DFT results

* Hf5SSe8Te [Cm], sheet, 1 layer: rVV10 cleavage energy 0.37 J m⁻²
* monoclinic TiMo2S5Se [Cm], two-dimensional crystal, layer count 1: rVV10 cleavage energy 0.48 J m⁻²
* trigonal HfP2O6F2 [P-3m1], two-dimensional crystal, layer count 1: HSE06+D3 cleavage energy 0.20 J m⁻²
* monoclinic InGa3Se3S [Pm], two-dimensional crystal, 2 monolayers: r²SCAN+D3(BJ) cleavage energy 0.26 J m⁻²